Simulation summary

| Crystal | Symmetry | Method | Result |
|---|---|---|---|
| YSc3InN5 | Cm | PET-OMat-S (machine-learned potential) | volume of the unit cell 249.5 Å³; number of atoms in the cell 20 |
| cubic ThMg | Pm-3m, no. 221 | r²SCAN | unit-cell volume 57.06 Å³; number of formula units Z 1 |
| CsTaF3 | Pm-3m | GAM | unit-cell volume 88.86 Å³; number of formula units Z 1 |
| diamond cubic Sn | - | GGA-PBE | cell volume 297.6 Å³; number of atoms in the cell 8 |
| cubic K<sub>2</sub>TiTaO<sub>6</sub> | Fm-3m, no. 225 | GGA-PBEsol | cell volume (40 atoms) 493.5 Å³ |
| CaRu(PO4)2 | C2/m | r²SCAN | volume of the unit cell (24 atoms) 291.6 Å³; volume per atom 12.15 Å³ |
| monoclinic MgAu<sub>2</sub>F<sub>8</sub> | P2<sub>1</sub>/c, no. 14 | r²SCAN | conventional cell volume 306.9 Å³; number of atoms in the cell 22; volume per atom 13.95 Å³ |
| monoclinic Pb<sub>3</sub>Sn<sub>2</sub>HgTe<sub>6</sub> | C2/m, no. 12 | MACE-MPA-0 (machine-learned potential) | unit cell volume 802.7 Å³; number of formula units Z 2; volume per atom 33.44 Å³ |
| Sb4O2S2TeSe | Cm | HSE06+D3(BJ) | volume of the unit cell (Z = 2) 440.8 Å³ |
| CdO | Fm-3m | GGA-PBEsol | cell volume V 104.0 Å³; number of atoms in the cell 8 |
| hexagonal RbTlSc<sub>2</sub>S<sub>4</sub> | P-6m2, no. 187 | HSEsol | cell volume V 183.6 Å³; number of atoms in the cell 8 |
| Fe4F13 | R3 | r2SCAN+U | unit-cell volume (hexagonal axes) 2723 Å³; number of formula units Z 12; volume per atom 13.35 Å³ |